First-principles data

MnP-type NiSi in Pnma by r²SCAN => unit cell volume 95.12 Å³, number of formula units Z 4
LiBiO3 in R-3 by PBE+D3 => unit cell volume (hexagonal axes, 30 atoms) 383.2 Å³
Pt$_{15}$MgSi$_{24}$ in P3m1 by r²SCAN => unit cell volume 643.6 Å³, number of formula units Z 1, volume per atom 16.09 Å³
La$_2$SSe$_2$ in P$\bar{6}$m2 by PBE => unit cell volume 175.6 Å³, number of formula units Z 1, volume per atom 35.12 Å³
CuAg$_2$AsS$_4$ in Aem2 by r²SCAN => unit cell volume (Z = 4) 673.5 Å³
FeMgRb$_2$H$_6$ in P$\bar{3}$m1 by r²SCAN => unit cell volume (10 atoms) 149.0 Å³
TaB in Cmcm by r²SCAN => unit cell volume 89.84 Å³, number of formula units Z 4
RhNi$_2$Se$_4$ in Imma by r²SCAN => unit cell volume 510.7 Å³, number of formula units Z 4, volume per atom 18.24 Å³
ZnAg$_2$GeS$_3$Te in Cm by PBEsol => unit cell volume 362.8 Å³, number of formula units Z 2
OsP$_4$ in P2$_1$/c by r²SCAN => unit cell volume (Z = 4) 315.8 Å³
Ba3RuS6 in R-3c by r²SCAN => unit cell volume (hexagonal axes) 1679 Å³, number of formula units Z 6, volume per atom 27.99 Å³
AgK$_2$Cs$_3$Sb$_2$ in R$\bar{3}$m by r2SCAN+SOC => unit cell volume (hexagonal axes, 24 atoms) 1004 Å³
icosahedral boron arsenide (B$_6$As) by r²SCAN => unit cell volume (hexagonal axes) 387.7 Å³, number of formula units Z 6
NbBaS$_2$ in P2/c by r²SCAN => unit cell volume 185.6 Å³, number of formula units Z 2
Cu$_4$Ti$_2$ZrHfSi$_8$ in I4mm by CHGNet 0.3.0 (machine-learned potential) => unit cell volume 466.0 Å³, number of atoms in the cell 32
InSb in P4$_2$/mnm by LDA => unit cell volume 281.6 Å³, number of formula units Z 4
monoclinic MnWO4 (manganese tungstate) in P2/c by PBE => unit cell volume (12 atoms) 139.8 Å³
SrBrCl in P3m1 by HSE06+D3 => unit cell volume 97.74 Å³, number of formula units Z 1
Ru$_2$WZr$_3$Si$_3$ in Amm2 by PET-MAD-S 1.6 (machine-learned potential) => unit cell volume (Z = 2) 290.3 Å³
PbSi4Ge5 in I-4m2 by PBEsol => unit cell volume (20 atoms) 459.0 Å³
WTiK$_2$O$_6$ in Amm2 by PBEsol => unit cell volume (Z = 2) 246.1 Å³
Ta$_2$O$_5$ in Cmmm by PBE => unit cell volume 193.5 Å³, number of atoms in the cell 14
hexagonal HgCrMo6Si14N28 in P-6, hexagonal by r²SCAN => unit cell volume (50 atoms) 692.0 Å³
AlScN$_2$ in P4/mmm by SevenNet-0 (machine-learned potential) => unit cell volume 40.52 Å³, number of formula units Z 1, volume per atom 10.13 Å³